{"compound": "monoclinic Sr2ZnNBi", "space_group": "P2_1/m", "method": "r²SCAN", "remark": "doubtful", "CBM effective mass [m_e]": 0.64}
{"compound": "Ti4ZnBi", "space_group": "Cmmm", "method": "r²SCAN", "real part of the dielectric constant at a wavelength of 633 nm": 5.0, "imaginary part of the dielectric constant at a wavelength of 633 nm": 21}
{"compound": "hexagonal Ni4MnLa", "space_group": "P-6m2", "method": "r²SCAN", "E_form [eV atom⁻¹]": -0.23, "measured": "Ni4MnLa (P6/mmm): formation enthalpy = -133.9 kJ/mol (298 K)"}
{"compound": "hexagonal YLuO3", "space_group": "P6_3/mmc", "method": "r²SCAN", "B/G": 2.27, "longitudinal sound velocity v_L [km/s]": 5.85, "v_t [km/s]": 3.08, "v_m [km/s]": 3.44, "T_D [K]": 419, "glass limit of κ_lat [W/m·K]": 1.1}
{"compound": "Ti(N3)Cl3", "space_group": "P-1", "method": "r2SCAN+SOC", "spin-orbit-induced spin splitting in the valence band [meV]": 0.00, "valence-band spin-splitting coefficient α [eV Å]": 0.00, "spin splitting Δ_CB [meV]": 0.00, "spin-splitting coefficient α for conduction electrons [eV Å]": 0.00}
{"compound": "tetragonal Co4WNb5", "space_group": "P4/mmm", "system": "uniaxial strain ∥ [001]: +1.5%", "method": "r²SCAN", "cell length a [Å]": 3.188, "c-axis lattice parameter [Å]": 14.46, "density ρ [g/cc]": 9.989, "nearest-neighbor distance averaged over all atoms [Å]": 2.665, "shortest center-to-vertex distance in the W coordination polyhedron [Å]": 2.758, "maximum first-shell bond length around tungsten [Å]": 3.188}
{"compound": "MnP-type NiGe", "system": "-3% biaxial strain parallel to (001)", "method": "PBEsol", "remark": "without LO-TO splitting", "ω_max(Γ) [cm⁻¹]": 299}
{"compound": "tetragonal AgCu3", "space_group": "I4/mmm", "method": "r²SCAN", "lightness (L*)": 86, "a* value": 1, "b* coordinate in CIELAB colour space": 10, "C* (CIELAB color)": 10}
{"compound": "monoclinic ZrNi2Sr2S5", "space_group": "C2/m", "method": "HSE06", "calculated lowest direct bandgap [eV]": 0.34}
{"compound": "tetragonal K2SeBr6", "space_group": "P4/mnc", "method": "HSE06", "calculated E_g [eV]": 2.47}
{"compound": "SrLaMnSbO6", "space_group": "Pc", "method": "r2SCAN+U", "C11 [GPa]": 236, "C12 [GPa]": 103, "C13 [GPa]": 111, "C22 [GPa]": 204, "C23 [GPa]": 99.2, "C33 [GPa]": 221}
{"compound": "cubic Cu4PtLa", "space_group": "F-43m", "method": "PET-OMat-S (machine-learned potential)", "incompressibility [GPa]": 112}
{"compound": "monoclinic NbOI3", "space_group": "C2", "system": "Mo incorporated on the Nb sublattice, 1-in-6 replacement", "method": "SCAN+rVV10", "remark": "doubtful: it includes the strain energy of another functional's geometry", "energy of substitution [eV]": 2.17}
{"compound": "CdBeO2", "space_group": "Pna21", "method": "r²SCAN", "mean Bader atomic volume of cadmium [Å3]": 14.8, "mean Bader atomic volume of beryllium [Å3]": 1.4, "mean Bader atomic volume of oxygen [Å3]": 12.9}
{"compound": "orthorhombic Sc4Sb3P", "space_group": "Cmmm", "method": "r²SCAN", "N(E_F) [per eV per atom]": 0.15}
{"compound": "HfRh6Ga", "space_group": "P4/mmm", "system": "neutral O interstitial, 32-atom cell, from the pure elements", "method": "rev-vdW-DF2", "remark": "doubtful: it includes the strain energy of another functional's geometry", "ΔE_f [eV]": -1.16}
{"compound": "Zn3Fe4", "system": "(001) film, t_film ≈ 10 Å, surface ∥ parent {100}_cubic, outermost Zn → In", "method": "PBEsol", "calculated E_g [eV]": 0.00}
{"compound": "trigonal SnIr3Mg2", "space_group": "P-3m1", "method": "r²SCAN", "interband ε_2 at 3 eV": 11, "interband ε_2 at 5 eV": 6.8}
{"compound": "double perovskite ReCa3O6", "method": "r²SCAN", "C46 [GPa]": 0.1}
{"compound": "orthorhombic Zn5Ba", "space_group": "Pnma", "method": "r²SCAN", "N(E_F) [per eV per atom]": 0.42}
{"compound": "tetragonal MoO2(001)/cubic TiC(100)", "method": "r2SCAN+rVV10", "work of separation W_sep [J/m^2]": 1.67, "closest atomic contact across the interface [Å]": 1.97, "Φ(MoO2) − Φ(TiC) [eV]": -0.20}
{"compound": "orthorhombic ZnTi3N", "space_group": "Cmcm", "system": "(010)-oriented surface", "method": "r²SCAN", "remark": "on (010), next to Ti", "r²SCAN co-adsorption energy of adjacent H2O fragments [eV]": -2.51}
{"compound": "tetragonal Ta4BaO6", "space_group": "P4/mmm", "method": "WC", "E_form [eV atom⁻¹]": -2.62}
{"compound": "P4/mmm TiAlN2(001) [rock salt (100)] on P6/mmm LaGa2(10-12)", "method": "r2SCAN+rVV10", "work of separation W_sep [J/m^2]": 1.67, "closest atomic contact across the interface [Å]": 2.28, "Φ(TiAlN2) − Φ(LaGa2) [eV]": -2.38}